First-principles data

formula	symmetry	functional	remark	result
CoPS3	C2/m	DFT (LDA)	-	unit cell volume (20 atoms) 328.0 Å³
Co2AlSi2	P-3m1, no. 164	DFT-PBEsol	-	unit cell volume 60.03 Å³; number of formula units Z 1
Cs2Ge5	P6_3/mmc, no. 194	DFT-r2SCAN	-	conventional cell volume 541.9 Å³; number of formula units Z 2
KBaAu2Sb2	P-3m1, no. 164	r2SCAN+rVV10	-	unit cell volume (Z = 1) 186.5 Å³
Si2IBr	P3m1, no. 156	r2SCAN+D4	-	cell volume 116.8 Å³; number of formula units Z 1
TiPd3Zn2	P4/mmm	DFT-r2SCAN	-	unit-cell volume 86.54 Å³; number of formula units Z 1; volume per atom 14.42 Å³
ZnInGaO4	R3m	r2SCAN+rVV10	-	unit cell volume (hexagonal axes) 242.6 Å³; number of atoms in the cell 21
LiC2S2	C2/m, no. 12	r2SCAN+D3(BJ)	-	conventional cell volume 359.0 Å³; number of formula units Z 4
Fe	Fm-3m	r2SCAN+SOC	doubtful	unit cell volume (4 atoms) 39.73 Å³
Zn2SbMn3O8	R-3m, no. 166	DFT-r2SCAN	not the ground state	unit-cell volume (hexagonal axes, Z = 3) 485.8 Å³
MgLi2GeSe4	I-42m	DFT-PBEsol	-	volume of the conventional unit cell 378.7 Å³; number of formula units Z 2
BaSe2	C2/c, no. 15	r2SCAN+rVV10	-	volume of the conventional unit cell (Z = 4) 395.6 Å³